Computed values

## H$_{3}$F$_{6}$N in P1, No. 1
r2SCAN+rVV10 results
conventional cell volume: 111.7 Å³
number of atoms in the cell: 10

## CrLiRb$_{2}$H$_{6}$ in P$\bar{3}$m1, No. 164
MACE-MPA-0 (machine-learned potential) results
unit cell volume: 152.1 Å³
number of atoms in the cell: 10

## YAlO3 in R-3c
PBEsol+U results
unit cell volume (hexagonal axes): 301.4 Å³
number of atoms in the cell: 30

## Pu$_{3}$TlCs$_{2}$O$_{12}$ in C2/m, No. 12
r²SCAN results
unit cell volume (36 atoms): 646.2 Å³
volume per atom: 17.95 Å³

## Rb$_{3}$CsTeSSe$_{4}$ in Cm, No. 8
HSE06 results
unit cell volume (20 atoms): 739.4 Å³

## CsLuCdTe3 in Cmcm
r²SCAN results
unit cell volume: 903.0 Å³
number of atoms in the cell: 24

## Zr2CuSb3 in P-4m2
r²SCAN results
volume of the unit cell (6 atoms): 133.1 Å³
volume per atom: 22.19 Å³

## Lu$_{7}$CsSe$_{11}$ in Cmce, No. 64
LDA results
unit-cell volume (Z = 8): 4022 Å³

## Zn$_{2}$Ta in Fd$\bar{3}$m, No. 227
PBE results
unit cell volume (24 atoms): 355.2 Å³

## LiY2MgZrN4 in R3m
r²SCAN results
volume of the unit cell (hexagonal axes): 336.4 Å³
number of formula units Z: 3
volume per atom: 12.46 Å³

## Zn$_{2}$SnSb$_{2}$ in I4cm, No. 108
PET-MAD-S 1.6 (machine-learned potential) results
unit cell volume: 512.1 Å³
number of atoms in the cell: 20

## zinc germanium dinitride in P$\bar{6}$m2, No. 187
vdW-DF-cx results
volume of the conventional unit cell (4 atoms): 51.94 Å³